YZr$_2$Fe$_9$ in R$\bar{3}$m by r²SCAN -> states at the Fermi level per eV per atom of its element (Y 4d) 0.35, states at the Fermi level per eV per atom of its element (Zr 4d) 0.38, states at the Fermi level per eV per atom of its element (Fe 3d) 0.39
CaMnIn$_2$Cl$_6$ in R$\bar{3}$ by r2SCAN+U+rVV10 -> net magnetic moment 0.00 μB per atom
Hf$_6$Co$_7$Ga$_{16}$ in Fm$\bar{3}$m by r²SCAN -> net magnetic moment 0.15 μB per atom
Nd$_2$Ta$_2$O$_7$Cl$_2$(010) surface in C2/m, top layer Nd$_2$Ta$_2$O$_7$Cl$_2$, then Nd$_2$Ta$_2$O$_7$Cl$_2$ by r²SCAN (remark: 4f levels left out) -> calculated gap at face 3.04 eV